At the DFT-PBE level, ZrCoAl (space group No. 63) shows a unit cell volume (24 atoms) of 370.1 Å³.
At the MACE-MPA-0 (machine-learned potential) level, W3MoO12 (space group No. 75) shows a volume of the unit cell of 230.0 Å³, a number of formula units Z of 1 and a volume per atom of 14.38 Å³.
According to DFT-r2SCAN, Sc2Ti2CBi2 (space group No. 139) has a cell volume V (Z = 2) of 274.6 Å³.
According to rev-vdW-DF2, SnGeSe2 (space group P21/m) has a unit cell volume (8 atoms) of 204.4 Å³ and a volume per atom of 25.55 Å³.